DFT results

[r2SCAN] rhombohedral Au1 Ni4 (R3̄m), under an applied pressure of 2 GPa: lowest optical phonon at the zone centre (negative if imaginary) = 55.57 cm⁻¹
[PBEsol] orthorhombic Cs1 Te3 V1 (C222₁): lowest optical phonon at the zone centre (negative if imaginary) = 36.23 cm⁻¹
[r2SCAN] MgZn3S2Te2 (C2), -1.6% uniaxial strain along [100]: lowest optical phonon at the zone centre (negative if imaginary) = 69.48 cm⁻¹
[MACE-MPA-0 (machine-learned potential)] rhombohedral Br3 Ge1 In1 (R3̄) (remark: doubtful: it relaxed to a cell whose proportions differ from the given one's by over 8%): lowest optical phonon at the zone centre (negative if imaginary) = 13.44 cm⁻¹